First-principles data

r2SCAN run on Ba2ZrTiO6 (Fm-3m, #225) finished: cell volume V = 551.5 Å³, number of atoms in the cell = 40
r²SCAN+SOC run on W3Au (Pm-3n, #223) finished: cell volume V = 128.1 Å³, number of atoms in the cell = 8
r²SCAN-L run on NiPtSn2 (P-3m1, #164) finished: cell volume V = 75.90 Å³, number of formula units Z = 1
PET-OMat-S (machine-learned potential) run on PdNiGe2 (Pmc21) finished: cell volume V = 120.9 Å³, number of atoms in the cell = 8
PBEsol run on CdHg2Zn3S6 (Pmm2, #25) finished: cell volume V (12 atoms) = 263.9 Å³, volume per atom = 22.00 Å³
r2SCAN run on Sc2GeSe (I41/amd, #141) finished: cell volume V (Z = 4) = 332.2 Å³
r2SCAN run on Mg2Zr3 (P-3m1, #164) finished: cell volume V (5 atoms) = 116.2 Å³
SevenNet-0 (machine-learned potential) run on YGaN2 (C2/m) finished: cell volume V (Z = 6) = 296.7 Å³, volume per atom = 12.36 Å³
r2SCAN run on Re7B3 (P63mc, #186) finished: cell volume V (20 atoms) = 238.2 Å³, volume per atom = 11.91 Å³
r2SCAN run on Ru4Ir4Ni (I4/mmm, #139) finished: cell volume V (Z = 2) = 243.9 Å³
MACE-MPA-0 (machine-learned potential) run on ThSnSe3 (P21/m, #11) finished: cell volume V = 288.3 Å³, number of atoms in the cell = 10
PET-OMAD-S (machine-learned potential) run on Ga5NP4 (Imm2) finished: cell volume V (20 atoms) = 360.6 Å³, volume per atom = 18.03 Å³